Calculations on La3Fe2Ge7 in Cmmm with r²SCAN yield a mean Bader charge (La) of 1.46 e, a mean Bader charge (Fe) of -0.05 e and a mean Bader charge (Ge) of -0.61 e.

With r²SCAN, we obtain for tetragonal YNi₂GeSi in #107 a mean Bader charge (Y) of 1.74 e, a mean Bader charge (Ni) of -0.50 e, a mean Bader charge (Ge) of -0.60 e and a mean Bader charge (Si) of -0.14 e.